DFT results

* Fe5NiGa2 in I4/mmm, -1% biaxial strain in the (100) plane: CHGNet 0.3.0 (machine-learned potential) energy relative to the unstrained cell 1.480 meV/atom, mean in-plane stress, positive in tension -2.092 GPa
* VWCN in P3m1, uniaxial strain ∥ [11-20]: -0.8%: PET-OMat-S (machine-learned potential) energy relative to the unstrained cell 1.135 meV/atom, uniaxial stress, positive in tension -4.692 GPa